DFT-PBE run on Y3InN4 (space group R-3m) finished: unit cell volume (hexagonal axes) = 343.9 Å³, number of formula units Z = 3
WC run on infinite-layer CaCuO2 finished: volume of the unit cell (Z = 1) = 46.30 Å³
DFT-r2SCAN run on Ag2 K1 S4 Sb1 (space group I-42m) finished: volume of the unit cell (Z = 2) = 406.2 Å³, volume per atom = 25.39 Å³
DFT-r2SCAN run on C2 Te1 Zr3 (space group R-3m) finished: volume of the conventional unit cell (hexagonal axes, 36 atoms) = 591.1 Å³
DFT-r2SCAN run on Ba1 Li4 Pd2 (space group P42/mnm) finished: cell volume V = 282.2 Å³, number of formula units Z = 2, volume per atom = 20.16 Å³
DFT-HSE06 run on strontium aluminum niobate (space group P4/mmm) finished: unit cell volume (10 atoms) = 119.7 Å³, volume per atom = 11.97 Å³
r²SCAN+D3(BJ) run on zirconium trisulfide (space group Cmcm) finished: conventional cell volume (Z = 4) = 338.9 Å³
DFT-r2SCAN run on Ga1 In1 P1 Sb1 (space group R3m) finished: cell volume (hexagonal axes) = 326.7 Å³, number of formula units Z = 3, volume per atom = 27.23 Å³
DFT-r2SCAN run on Hg9 Te1 (space group P21) finished: unit cell volume = 596.8 Å³, number of atoms in the cell = 20
WC run on Cs2 I6 Li1 Y1 (space group Fm-3m) finished: volume of the unit cell = 1636 Å³, number of formula units Z = 4, volume per atom = 40.91 Å³
DFT-r2SCAN run on ordered Sn0.25Ge0.125Si0.625 (space group Cmm2) finished: unit-cell volume (16 atoms) = 379.3 Å³, volume per atom = 23.70 Å³
DFT-r2SCAN run on Ba1 Hf1 Na2 Se4 (space group I-42m) finished: volume of the unit cell = 482.3 Å³, number of formula units Z = 2, volume per atom = 30.14 Å³